Reported measurements

Experiment gives B (α-tetragonal, P42/nnm, 50 atoms per cell) a volume of the conventional unit cell of 387 Å³.